First-principles data

r2SCAN gives orthorhombic WTiB3 (#63) a stiffness coefficient c11 of 509 GPa, a stiffness coefficient c12 of 186 GPa, a stiffness coefficient c13 of 151 GPa, a stiffness coefficient c22 of 644 GPa, a stiffness coefficient c23 of 136 GPa and a stiffness coefficient c33 of 661 GPa. r2SCAN+rVV10 gives monoclinic Ba3Ge2P4 (#15) a stiffness coefficient c46 of -0.6 GPa. r2SCAN+rVV10 and r2SCAN predicts that AgAlTe2 (Pmn21) has a stiffness coefficient c44 of 21.5 GPa, a stiffness coefficient c55 of 19.7 GPa and a stiffness coefficient c66 of 9.3 GPa. r2SCAN predicts that BaRh2Zn3 (Cmcm) has a stiffness coefficient c44 of 41.9 GPa, a stiffness coefficient c55 of 23.5 GPa and a stiffness coefficient c66 of 13.1 GPa. r2SCAN predicts that orthorhombic Re2Lu5C7 (#65) has a stiffness coefficient c44 of 141 GPa, a stiffness coefficient c55 of 68.1 GPa and a stiffness coefficient c66 of 91.0 GPa. r2SCAN+U predicts that rhombohedral Mn3ZnO7 (#148) has a stiffness coefficient c11 of 335 GPa, a stiffness coefficient c12 of 85.7 GPa, a stiffness coefficient c13 of 56.5 GPa, a stiffness coefficient c33 of 114 GPa, a stiffness coefficient c44 of 16.7 GPa and a stiffness coefficient c14 of -2.3 GPa. r2SCAN predicts that orthorhombic RhPtBa2N2 (#47) has a stiffness coefficient c44 of 33.1 GPa, a stiffness coefficient c55 of 28.5 GPa and a stiffness coefficient c66 of 23.0 GPa. r2SCAN gives SrRh6Sn3Si (P-6m2) a stiffness coefficient c11 of 236 GPa, a stiffness coefficient c12 of 112 GPa, a stiffness coefficient c13 of 122 GPa, a stiffness coefficient c33 of 223 GPa and a stiffness coefficient c44 of 93.4 GPa. r2SCAN predicts that hexagonal Ga3Nb2Hf3 (#193) has a stiffness coefficient c11 of 276 GPa, a stiffness coefficient c12 of 108 GPa, a stiffness coefficient c13 of 67.3 GPa, a stiffness coefficient c33 of 283 GPa and a stiffness coefficient c44 of 89.2 GPa. r2SCAN predicts that tetragonal Al2GaZnSr (#107) has a stiffness coefficient c11 of 126 GPa, a stiffness coefficient c12 of 28.5 GPa, a stiffness coefficient c13 of 33.2 GPa, a stiffness coefficient c33 of 133 GPa, a stiffness coefficient c44 of 63.8 GPa and a stiffness coefficient c66 of 48.2 GPa. r2SCAN gives tetragonal SnPd14Sb (#123) a stiffness coefficient c11 of 233 GPa, a stiffness coefficient c12 of 127 GPa, a stiffness coefficient c13 of 164 GPa, a stiffness coefficient c33 of 209 GPa, a stiffness coefficient c44 of 77.6 GPa and a stiffness coefficient c66 of 26.5 GPa. r2SCAN+rVV10 gives monoclinic Tb6Cs2N2Te7 (#12) a stiffness coefficient c44 of 16.9 GPa, a stiffness coefficient c55 of 20.7 GPa, a stiffness coefficient c66 of 17.5 GPa, a stiffness coefficient c15 of 1.7 GPa, a stiffness coefficient c25 of 7.4 GPa and a stiffness coefficient c35 of 6.9 GPa.